According to r²SCAN, LiNd2OsO6 (P21/c) (at 300 K) has a cutoff frequency for 50% of the phonon heat transport in 100 nm grains of 61 1/cm and a cutoff frequency for 90% of the phonon heat transport in 100 nm grains of 149 1/cm. According to r²SCAN, BaSi(BO3)2 (R-3) (temp. 600 K) has a cutoff frequency for 50% of the phonon heat transport in 100 nm grains of 191 1/cm and a cutoff frequency for 90% of the phonon heat transport in 100 nm grains of 545 1/cm. According to r²SCAN+U, Ho2NiB4O10 (P21/c) (at 600 K) has a cutoff frequency for 50% of the phonon heat transport in 100 nm grains of 86 1/cm and a cutoff frequency for 90% of the phonon heat transport in 100 nm grains of 680 1/cm. At the r²SCAN level, ordered AgGaTe0.5S1.5 (C2) (temp. 300 K) shows a cutoff frequency for 50% of the phonon heat transport in 100 nm grains of 36 1/cm and a cutoff frequency for 90% of the phonon heat transport in 100 nm grains of 143 1/cm. According to r²SCAN, Au3P11 (Cm) (temp. 300 K) has a cutoff frequency for 50% of the phonon heat transport in 100 nm grains of 143 1/cm and a cutoff frequency for 90% of the phonon heat transport in 100 nm grains of 260 1/cm. According to r²SCAN, Ba4AgSb3O12 (Im-3m) (temp. 300 K) has a cutoff frequency for 50% of the phonon heat transport in 100 nm grains of 90 1/cm and a cutoff frequency for 90% of the phonon heat transport in 100 nm grains of 305 1/cm. At the r²SCAN level, PbAl2O4 (Ama2) (temp. 300 K) shows a cutoff frequency for 50% of the phonon heat transport in 100 nm grains of 160 1/cm and a cutoff frequency for 90% of the phonon heat transport in 100 nm grains of 501 1/cm. According to r²SCAN+rVV10, Hg2WO4 (C2/c) (temp. 300 K) has a cutoff frequency for 50% of the phonon heat transport in 100 nm grains of 39 1/cm and a cutoff frequency for 90% of the phonon heat transport in 100 nm grains of 296 1/cm.